DFT results

According to r2SCAN meta-GGA, orthorhombic Mg8Ir2Bi3 (Cmmm) has a plasma frequency of 3.34 eV, a rms Fermi velocity of 5.42 ×10⁵ m/s, a resistivity times mean free path of 26.0 ×10⁻¹⁶ Ω m², a lowest plasma frequency of 2.22 eV, a highest plasma frequency of 3.91 eV and a resistivity times mean free path along best axis of 21.3 ×10⁻¹⁶ Ω m². At the r2SCAN meta-GGA level, rhombohedral CsMg4Pb2 (R-3m) shows a plasma frequency of 2.69 eV, a rms Fermi velocity of 5.35 ×10⁵ m/s, a resistivity times mean free path of 39.7 ×10⁻¹⁶ Ω m², a lowest plasma frequency of 0.70 eV, a highest plasma frequency of 3.26 eV and a resistivity times mean free path along best axis of 27.5 ×10⁻¹⁶ Ω m². At the r2SCAN meta-GGA level, orthorhombic Nb2Ga3 (Cmcm) (on the lattice of Hf2Ga3) shows a density of states within about 0.2 eV of the Fermi level of 0.550 states/eV per atom. According to r2SCAN meta-GGA, orthorhombic BaY3InSi2 (Pmmn) has a largest atomic moment of 0.17 μB, a magnetisation of 0.00 T, a size of the spin polarisation at Fermi level of 0.00 % and a lead of parallel spins over the best other order of -16 meV per magnetic atom. At the r2SCAN meta-GGA level, the (001) surface plane of orthorhombic ScNiIn (Pmma) (no spin) shows a surface energy of 1.22 J/m². At the r²SCAN+rVV10 level, monoclinic InSe2 (C2/m) shows a volume of 26.1 Å³ per atom. According to r2SCAN meta-GGA, triclinic AuGaSn (P-1) has a field gradient Vzz (Ga) of -8.21 ×10²¹ V/m², a field gradient's asymmetry (Ga) of 0.76, a quadrupole coupling size (Ga) of 33.9 MHz, a highest NQR line (Ga) of 18.5 MHz, a field gradient Vzz (Sn) of 5.39 ×10²¹ V/m² and a field gradient's asymmetry (Sn) of 0.63. At the r²SCAN+rVV10 level, tetragonal PuSnOSe2 (P4/nmm) shows a states at the Fermi level of 0.51 per eV per atom. At the r²SCAN+rVV10 level, monoclinic CsTlSn2S3 (C2) (temperature: 300) shows a lattice thermal conductivity in its best direction at 300 K by the Boltzmann equation in r2SCAN of 0.61 W/(m K), a mean lattice thermal conductivity with one isotope of each element at 300 K by the Boltzmann equation in r2SCAN of 0.45 W/(m K), a share of the heat-carrying phonons' scattering that is by four-phonon collisions at 300 K by the Boltzmann equation in r2SCAN of 19.1 %, a free path beyond which half of the heat is carried at 300 K by the Boltzmann equation in r2SCAN of 10.6 nm, a lattice thermal conductivity along a at 300 K by the Boltzmann equation in r2SCAN of 0.43 W/(m K) and a lattice thermal conductivity along b at 300 K by the Boltzmann equation in r2SCAN of 0.32 W/(m K). According to r²SCAN+DMFT at 600 K with a fixed double counting, paramagnetic, hexagonal Mo2Mn3Si (P63/mmc) (double counting: fixed, bands: r2scan, kelvin: 600) has a paramagnet's gap by DMFT of 0.0 eV and a paramagnet's largest lasting local moment along one axis by DMFT of 1.02 μB. At the PBEsol+U level, In2VO5 (Pna21) shows an elastic constant (C11) of 245 GPa, an elastic constant (C12) of 116 GPa, an elastic constant (C13) of 132 GPa, an elastic constant (C22) of 257 GPa, an elastic constant (C23) of 146 GPa and an elastic constant (C33) of 334 GPa. At the r2SCAN meta-GGA level, La4Mg3Sn (R-3m) shows a field gradient Vzz (Sn) of -1.24 ×10²¹ V/m² and a field gradient's asymmetry (Sn) of 0.00. According to r2SCAN meta-GGA, rhombohedral ZnMn2TiO6 (R3) (+1.5% biaxial strain in the (0001) plane, other dimensions held) has a largest spin moment on one atom of 4.203 μB, an energy relative to the unstrained cell of 6.601 meV/atom and a mean in-plane stress, positive in tension of 6.749 GPa. According to r²SCAN shifted to the HSE06 gap, orthorhombic ordered MgGe0.5Si0.5N2 (Pmn21) has a refractive index at long wavelengths of 2.04, an electronic permittivity of 4.15, a refractive index at 589 nm of 2.08, a birefringence at long wavelengths of 0.043, a birefringence at 589 nm of 0.050 and a Abbe number of 36. According to r2SCAN meta-GGA, monoclinic NiIrGe2 (P21/m) has a calculated band gap with spin-orbit coupling of 0.00 eV. At the PET-OMat-S (machine-learned potential) level, orthorhombic V9Cu (Cmmm) shows a volume of 13.3 Å³ per atom. At the r2SCAN meta-GGA level, hexagonal Ni2Si3 (P63/mmc) shows a shear modulus of 71 GPa and a Young's modulus of 187 GPa. At the r2SCAN meta-GGA level, HfRhPtAu (I-4m2) shows a states at the Fermi level of 0.38 per eV per atom. According to r2SCAN meta-GGA, Sr2Ga2S5 (Pbca) has a mean Bader charge (Sr) of 1.57 e, a mean Bader charge (Ga) of 1.31 e and a mean Bader charge (S) of -1.15 e. At the r2SCAN meta-GGA level, tetragonal BaCaRhIn2 (P4/mmm) shows a wavelength (dip in reflectance) of 390 nm and a reflectance (dip in reflectance) of 38 %. At the r²SCAN with HSE06 band edges level, an O substitutional on P in cubic ordered In0.75Ga0.25P (P-43m) (in the growth that favours it most) shows a formation energy with Fermi level in mid gap of 1.63 eV. According to HSE06 hybrid DFT, a Mg interstitial defect in tetragonal zirconium dioxide (remark: further charges may be stable) has a transition level above valence band (+2/+1) of 5.22 eV and a transition level below conduction band (+2/+1) of 0.51 eV. According to r²SCAN+rVV10, cubic V3Fe (Pm-3n) has a volume of 12.2 Å³ per atom. According to r2SCAN meta-GGA, monoclinic HfZrMnSi2 (C2/m) has a states at Fermi level with spin-orbit coupling of 0.45 per eV per atom and a cohesive energy with spin-orbit coupling of 5.61 eV/atom.